Simulation summary

Compound, Space group, Functional, Result
monoclinic Mo2ZnO7, No. 4, r2SCAN, Frohlich constant for electrons 11.1; Frohlich coupling strength for holes 7.55; mean energy of the longitudinal polar phonons 47 meV
LiNbO3-type ZnSnO3, R3c, r2SCAN, Frohlich constant for electrons 1.19; binding energy of the electron polaron 75 meV; electron polaron effective mass 0.28 m_e; Frohlich coupling strength for holes 4.73; binding energy E_pol of a hole polaron 314 meV; polaron effective mass mp* (holes) 13 m_e
cubic MoCu2O4, No. 227, r2SCAN, Frohlich constant for electrons 0.608; binding energy of the electron polaron 20 meV; electron polaron effective mass 1.7 m_e; mean energy of the longitudinal polar phonons 33 meV
rhombohedral Au3SbS3, No. 161, r2SCAN, Frohlich constant for electrons 0.370; binding energy of the electron polaron 6.8 meV; electron polaron effective mass 0.38 m_e; Frohlich coupling strength for holes 0.507; binding energy E_pol of a hole polaron 9.3 meV; polaron effective mass mp* (holes) 0.74 m_e
monoclinic AuYTe2, No. 8, r2SCAN+rVV10 and r2SCAN, Frohlich constant for electrons 0.721; binding energy of the electron polaron 13 meV; Frohlich coupling strength for holes 0.739; binding energy E_pol of a hole polaron 13 meV; polaron effective mass mp* (holes) 0.51 m_e; mean energy of the longitudinal polar phonons 17 meV
tetragonal V2YLaO8, No. 119, r2SCAN, Frohlich constant for electrons 2.95; binding energy of the electron polaron 187 meV; electron polaron effective mass 2.3 m_e; mean energy of the longitudinal polar phonons 61 meV
orthorhombic VAgK2Se4, No. 70, r2SCAN+rVV10 and r2SCAN, Frohlich constant for electrons 4.27; binding energy of the electron polaron 79 meV; electron polaron effective mass 16 m_e; Frohlich coupling strength for holes 1.84; binding energy E_pol of a hole polaron 33 meV; polaron effective mass mp* (holes) 1.4 m_e
La2InAlO6, P21/c, r2SCAN, Frohlich constant for electrons 2.19; binding energy of the electron polaron 148 meV; electron polaron effective mass 1.0 m_e; Frohlich coupling strength for holes 3.56; binding energy E_pol of a hole polaron 246 meV; polaron effective mass mp* (holes) 3.8 m_e
triclinic Sc2Te5O13, No. 2, r2SCAN+rVV10 and r2SCAN, Frohlich constant for electrons 3.08; binding energy of the electron polaron 193 meV; electron polaron effective mass 3.1 m_e; mean energy of the longitudinal polar phonons 60 meV
orthorhombic strontium orthogermanate (Sr2GeO4), No. 70, r2SCAN, Frohlich constant for electrons 2.17; binding energy of the electron polaron 121 meV; electron polaron effective mass 0.62 m_e; mean energy of the longitudinal polar phonons 54 meV
orthorhombic zirconium trisulphide (ZrS3), No. 63, r2SCAN+rVV10 and r2SCAN, Frohlich constant for electrons 0.707; binding energy of the electron polaron 27 meV; electron polaron effective mass 0.91 m_e; Frohlich coupling strength for holes 1.03; binding energy E_pol of a hole polaron 40 meV; mean energy of the longitudinal polar phonons 38 meV
alpha-cadmium(II) chromate, -, r2SCAN, Frohlich constant for electrons 4.30; binding energy of the electron polaron 209 meV; Frohlich coupling strength for holes 3.03; binding energy E_pol of a hole polaron 142 meV; polaron effective mass mp* (holes) 2.8 m_e; mean energy of the longitudinal polar phonons 45 meV